DFT results

BaSrCo4P8 (space group #123), biaxially strained by +1% in the (001) plane by PBEsol → spectral reflectance at 589 nm 44.34 %, index of refraction n for 589 nm light 3.020, k (589 nm) 2.354, index of refraction n for 193 nm light 2.099, k (193 nm) 1.817
Pb4GeS5 (space group #79), -2.4% equibiaxial strain in (001), other strain components zero by PBEsol → spectral reflectance at 589 nm 50.41 %, index of refraction n for 589 nm light 5.095, k (589 nm) 1.987, index of refraction n for 193 nm light 1.087, k (193 nm) 1.847
ZnN (space group F-43m), on the lattice of CoN by rMS-RPBEl → spectral reflectance at 589 nm 92.17 %, index of refraction n for 589 nm light 0.287, k (589 nm) 3.610, index of refraction n for 193 nm light 1.852, k (193 nm) 0.391
LiRuPb2O6 (space group #87) by r²SCAN → spectral reflectance at 589 nm 41.91 %, index of refraction n for 589 nm light 2.159, k (589 nm) 2.211, index of refraction n for 193 nm light 2.548, k (193 nm) 1.382